DFT results

When Au2CdSiTe4 (I-42m, #121) is calculated with DFT (PBEsol), the unit cell volume (Z = 2) is 483.1 Å³. We ran DFT (r2SCAN) on HfTi5N6 (C2/m, #12) and found that its unit cell volume (24 atoms) is 237.1 Å³. We ran DFT (r2SCAN) on TiPd4Zn3 (Pmma, #51) and found that its unit cell volume is 229.1 Å³, its number of atoms in the cell is 16 and its volume per atom is 14.32 Å³. We ran DFT (r2SCAN) on SrZn2P2 (P-3m1, #164) and found that its unit cell volume is 102.4 Å³, its number of formula units Z is 1 and its volume per atom is 20.48 Å³. We ran DFT (r2SCAN) on SrCaPb2O6 (Pmc21, #26) and found that its unit cell volume is 284.5 Å³ and its number of formula units Z is 2. We ran DFT (r2SCAN) on YbPd2Sn (Fm-3m, #225) and found that its unit cell volume is 303.0 Å³ and its number of formula units Z is 4. When LaPt3Sb (I4mm, #107) is calculated with r2SCAN+D3(BJ), the unit cell volume is 206.5 Å³ and the number of formula units Z is 2. We ran r2SCAN+rVV10 on C6H12Cl4N2O2Sn (P-1) and found that its unit cell volume (54 atoms) is 645.3 Å³.